{"compound": "TiSe5 (titanium selenide)", "space_group": "No. 63", "method": "vdW-DF3-opt2", "volume of the conventional unit cell (24 atoms) [Å³]": 575.8, "volume per atom [Å³]": 23.99}
{"compound": "anatase-type SnO2", "space_group": "I41/amd", "method": "DFT-r2SCAN", "volume of the unit cell (12 atoms) [Å³]": 164.0}
{"compound": "Au2CuSiTe4", "space_group": "I-4", "method": "DFT-PBEsol", "conventional cell volume [Å³]": 440.0, "number of atoms in the cell": 16}
{"compound": "YMg4Pd intermetallic", "space_group": "No. 63", "method": "DFT-r2SCAN", "cell volume V [Å³]": 544.8, "number of atoms in the cell": 24}
{"compound": "MgCdGe2O4", "space_group": "R3m", "method": "DFT-PBEsol", "unit cell volume (hexagonal axes) [Å³]": 333.7, "number of formula units Z": 3}
{"compound": "hexagonal Be3N2", "method": "r2SCAN+rVV10", "volume of the unit cell [Å³]": 67.60, "number of atoms in the cell": 10}
{"compound": "Ni2Cu7Sn3", "space_group": "Imm2", "method": "MACE-MPA-0 (machine-learned potential)", "conventional cell volume (Z = 2) [Å³]": 336.6, "volume per atom [Å³]": 14.02}
{"compound": "BiInF6 (bismuth indium fluoride)", "space_group": "No. 148", "method": "PET-MAD-S 1.6 (machine-learned potential)", "remark": "doubtful: it relaxed to a cell whose proportions differ from the given one's by over 8%", "unit-cell volume (hexagonal axes) [Å³]": 391.2, "number of formula units Z": 3}